{"formula": "RhCo₄", "sg": "I4/m, tetragonal", "xc": "PET-OMat-S (machine-learned potential)", "c44 [GPa]": 126.3, "Poisson's ratio (Voigt–Reuss–Hill average)": 0.255, "vL (polycrystal) [km/s]": 5.124, "shear sound speed (polycrystalline) [km/s]": 2.937, "Debye temperature (elastic) [K]": 428.3}
{"formula": "ordered Sr₀.₂₅Ca₀.₇₅Po", "sg": "Pm3̄m, cubic", "xc": "HSEsol", "strong-absorption edge at α = 10 × 10⁴ cm⁻¹ [eV]": 3.017, "reflectivity R(λ = 589 nm) [%]": 22.76, "real refractive index (589 nm)": 2.825, "589 nm extinction coefficient": 0.000, "real refractive index (193 nm)": 1.847, "193 nm extinction coefficient": 2.362}